{"formula": "ordered W0.5Mo0.5", "sg": "Fd-3m", "case": "for T = 300 K", "xc": "DFT-r2SCAN", "median mean free path (MFP) of heat-conducting phonons [nm]": 79, "median group speed of heat-conducting phonon modes [km s⁻¹]": 2.9, "median heat-carrier lifetime [ps]": 34}
{"formula": "ScPt2Al", "sg": "P63/mmc", "xc": "r²SCAN+D3(BJ)-ATM", "heat of formation [eV per atom]": -1.3}